1. indium aluminum arsenide (In₇AlAs₈) (No. 216), at T = 300 K: r2SCAN+rVV10 third- to second-order force ratio F3/F2 in percent at classical thermal displacements 18, 4ph percentage of the scattering rate of heat-carrying modes 18